DFT results

formula  symmetry  method  small-sphere absorption in water over the 400–700 nm range [μm²/μm³]  small-sphere absorption in water over the 700–1350 nm range [μm²/μm³]
Ag2Au4In3  C2/m  r²SCAN  13  2.9
CaNiIn5  P4/mmm  r²SCAN  12  3.4
Ca3CuAg  P21/m, monoclinic  r²SCAN  51  4.5
CrNiRuRh  Pmmm  r²SCAN  7.1  2.8